Simulation summary

Q: What does r²SCAN+U give for trigonal VMgICl<sub>3</sub> (space group P3m1)?
A: The volume of the conventional unit cell is 155.9 Å³ and the number of atoms in the cell is 6.

Task: estimate the DFT (r2SCAN) result for trigonal HgNaRbF<sub>6</sub> (space group P312).
Answer: volume of the conventional unit cell (Z = 1) 174.6 Å³ and volume per atom 19.40 Å³

Q: What does DFT (r2SCAN) give for Mn3RuH (space group Cmcm)?
A: The unit-cell volume is 229.0 Å³, the number of formula units Z is 4 and the volume per atom is 11.45 Å³.

Task: estimate the PET-OMat-S (machine-learned potential) result for In3Al2N3As2 (space group R3m).
Answer: volume of the unit cell (hexagonal axes, Z = 3) 554.3 Å³